Computed values

With r2SCAN+rVV10, we obtain for SnWS4 in Cm a unit cell volume (12 atoms) of 250.8 Å³ and a volume per atom of 20.90 Å³.
Calculations on HfSnSe4 in P-3m1 with optB88-vdW yield a unit-cell volume (Z = 1) of 158.9 Å³.
Calculations on ZrSeTe in P-6m2 with PBE+D3(BJ) yield a cell volume (Z = 2) of 160.0 Å³.
Calculations on KAc2SbTe2 in P-3m1 with r2SCAN+rVV10 yield a unit cell volume of 240.5 Å³ and a number of atoms in the cell of 6.
Calculations on ordered Hf0.25Ti0.5Zr0.25O2 in Amm2 with AM05 yield a volume of the conventional unit cell (24 atoms) of 250.0 Å³ and a volume per atom of 10.42 Å³.
With r2SCAN meta-GGA, we obtain for MoPd5 in Cmmm a unit cell volume (Z = 2) of 178.7 Å³ and a volume per atom of 14.90 Å³.
With EAM (force field), we obtain for Ti6CoPd in I4/mmm a unit cell volume of 268.3 Å³ and a number of atoms in the cell of 16.
With MACE-MPA-0 (machine-learned potential), we obtain for CoCu3 in I4/mmm a unit cell volume (Z = 2) of 94.01 Å³.
Calculations on Rb3NpS4 in P2/c with r2SCAN+rVV10 yield a conventional cell volume of 493.8 Å³ and a number of formula units Z of 2.
Calculations on AgRh3Se8 in R-3 with r2SCAN+rVV10 yield a unit-cell volume (hexagonal axes) of 691.6 Å³ and a number of atoms in the cell of 36.
Calculations on CuCNTe in R3m with HSE06 hybrid DFT yield a unit cell volume (hexagonal axes) of 290.4 Å³, a number of formula units Z of 3 and a volume per atom of 24.20 Å³.
Calculations on AuSbSe2 in R-3m with HSE06 hybrid DFT yield a unit-cell volume (hexagonal axes, Z = 3) of 366.2 Å³.
Calculations on Cu3Ga3SiTe8 in P-4 with HSE06 hybrid DFT yield a cell volume V of 429.0 Å³, a number of atoms in the cell of 15 and a volume per atom of 28.60 Å³.
With DFT (PBEsol), we obtain for BeCd2Zn2Te5 in R3m a conventional cell volume (hexagonal axes, 30 atoms) of 874.4 Å³.
With SevenNet-0 (machine-learned potential), we obtain for AgDyO2 in I41/amd a volume of the unit cell (16 atoms) of 234.6 Å³.
Calculations on CdZnGe2As4 in I-4 with HSE06 hybrid DFT yield a unit cell volume of 382.8 Å³, a number of formula units Z of 2 and a volume per atom of 23.92 Å³.
With r2SCAN+U, we obtain for Eu2Fe(BO3)2 in C2/m a unit cell volume of 253.2 Å³, a number of formula units Z of 2 and a volume per atom of 11.51 Å³.
With r2SCAN meta-GGA, we obtain for NaV2O4 in Pmmn a cell volume V of 330.4 Å³, a number of atoms in the cell of 28 and a volume per atom of 11.80 Å³.
Calculations on Hf10ZrTiSn4Ge2 in Imm2 with r2SCAN meta-GGA yield a unit cell volume (Z = 2) of 751.1 Å³ and a volume per atom of 20.86 Å³.
With r2SCAN+U, we obtain for GdCu6O8I in Fm-3m a volume of the unit cell (Z = 4) of 803.8 Å³ and a volume per atom of 12.56 Å³.
Calculations on Sr2Au3Ga5 in Ibam with r2SCAN meta-GGA yield a unit cell volume (Z = 4) of 846.0 Å³.
Calculations on ordered Rb0.6Li0.4I in Immm with mBEEF yield a cell volume V (20 atoms) of 798.3 Å³.
With optB88-vdW, we obtain for PtPdAgIn in Pmmm a cell volume V (4 atoms) of 68.33 Å³.
With r2SCAN meta-GGA, we obtain for Cs2SnO2 in P-1 a conventional cell volume of 567.5 Å³ and a number of atoms in the cell of 20.